TiWO2F6 [Amm2]; r²SCAN+rVV10; unit cell volume (20 atoms) 243.4 Å³
monoclinic TaWCN [Pm]; DFT (PBEsol); unit cell volume (Z = 2) 83.95 Å³
orthorhombic TaMo3 [Cmmm]; DFT (PBEsol); unit cell volume 126.9 Å³; number of formula units Z 2
tetragonal RbKLi2S2 [P4mm]; GAM; unit cell volume 141.2 Å³; number of atoms in the cell 6; volume per atom 23.53 Å³
Sn3Ge5 [Pm]; GFN1-xTB (tight binding); unit cell volume (8 atoms) 217.6 Å³
hexagonal Mn2SbAs [P-6m2]; PET-OMat-S (machine-learned potential); unit cell volume 72.41 Å³; number of formula units Z 1
trigonal Hg2BeTe3 [P-3m1]; r2SCAN meta-GGA; unit cell volume 151.6 Å³; number of formula units Z 1
orthorhombic In2PO2N [Cmc21]; r2SCAN meta-GGA; unit cell volume (24 atoms) 401.8 Å³